DFT results

In2Se3 [C2/m] (at 300 K) was studied in r2SCAN+rVV10, where its median mean free path Λ of thermal energy carriers equals 9.2 nm, its median speed of heat-carrying phonons equals 1.8 km/s and its median relaxation time of heat-carrying phonons equals 4.9 ps.
Within r2SCAN+rVV10, orthorhombic Sr$_{3}$BiP (strontium bismuth phosphide) [Pnma] (T = 600 K) is found to have a median mean free path Λ of thermal energy carriers of 2.2 nm, a median speed of heat-carrying phonons of 1.4 km/s and a median relaxation time of heat-carrying phonons of 1.9 ps.
cubic La$_{3}$In$_{5}$S$_{12}$ (lanthanum indium sulfide) [Ia-3d] (T = 600 K) was studied in r2SCAN+rVV10, where its median mean free path Λ of thermal energy carriers equals 56 nm, its median speed of heat-carrying phonons equals 2.1 km/s and its median relaxation time of heat-carrying phonons equals 26 ps.
rhombohedral NiTiF$_{6}$ (nickel titanium fluoride) [R-3] (T = 300 K) was studied in r2SCAN+U, where its median mean free path Λ of thermal energy carriers equals 16 nm, its median speed of heat-carrying phonons equals 2.9 km/s and its median relaxation time of heat-carrying phonons equals 5.2 ps.
AgMg2InSe4 [I-42m] (at 300 K) was studied in r2SCAN+rVV10, where its median mean free path Λ of thermal energy carriers equals 33 nm, its median speed of heat-carrying phonons equals 1.7 km/s and its median relaxation time of heat-carrying phonons equals 19 ps.
Within r²SCAN, YbBi2O4I [P4/mmm] (at 600 K) is found to have a median mean free path Λ of thermal energy carriers of 7.5 nm, a median speed of heat-carrying phonons of 1.9 km/s and a median relaxation time of heat-carrying phonons of 4.6 ps.
monoclinic Sr$_{2}$MnMoO$_{6}$ (T = 300 K) was studied in r2SCAN+U, where its median mean free path Λ of thermal energy carriers equals 24 nm, its median speed of heat-carrying phonons equals 3.0 km/s and its median relaxation time of heat-carrying phonons equals 6.5 ps.
Within r²SCAN, monoclinic YCuSnSe$_{3}$ (yttrium copper tin selenide) [P2$_{1}$/m] (T = 300 K) is found to have a median mean free path Λ of thermal energy carriers of 17 nm, a median speed of heat-carrying phonons of 1.7 km/s and a median relaxation time of heat-carrying phonons of 11 ps.